Simulation summary

Calculations on BaPdZnGa$_{2}$ (I$\bar{4}$m2) with DFT (r2SCAN) yield a states at the Fermi level of 0.39 per eV per atom.